First-principles data

Within DFT-r2SCAN, Bi2CrS4 [C2/m] (remark: has imaginary modes; may be too low, without LO-TO splitting) is found to have a max. phonon frequency of 323 1/cm.